According to PBEsol+DMFT, NiCu3Ru5 in Imm2 has an electronic heat capacity coefficient of 27.063 mJ/(mol K²). According to PBEsol+DMFT, MoS2 in R-3m has an electronic heat capacity coefficient of 3.201 mJ/(mol K²). At the PBEsol+DMFT level, Ru3Rh3Co in R3m shows an electronic heat capacity coefficient of 38.171 mJ/(mol K²). According to PBEsol+DMFT, Ti4CrN4 in I4/m (biaxial ε_∥ = +2.4%, (001) plane) has an electronic heat capacity coefficient of 40.509 mJ/(mol K²). At the PBEsol+DMFT level, Mn3FeCo4 in I4/mmm shows an electronic heat capacity coefficient of 84.88 mJ/(mol K²). At the PBEsol+DMFT level, VIr in I41/amd (cell parameters taken from TaIr) shows an electronic heat capacity coefficient of 8.822 mJ/(mol K²). According to PBEsol+DMFT, MnRh2Ge4 in P4/mmm has an electronic heat capacity coefficient of 26.838 mJ/(mol K²). At the PBEsol+DMFT level, Ru3Co2Rh3 in Pmm2 shows an electronic heat capacity coefficient of 44.400 mJ/(mol K²).